Computed values

r²SCAN run on Nb2(PO4)3 [Pbcn] finished: mean Bader basin volume (Nb) = 9.5 Å³, mean Bader basin volume (P) = 2.8 Å³, mean Bader basin volume (O) = 16.6 Å³
r²SCAN run on Ag1 Bi1 Pd3 [P2₁/m, no. 11] finished: absorption of a small sphere in water (400 to 700 nm) = 19 μm²/μm³, absorption of a small sphere in water (700 to 1350 nm) = 4.8 μm²/μm³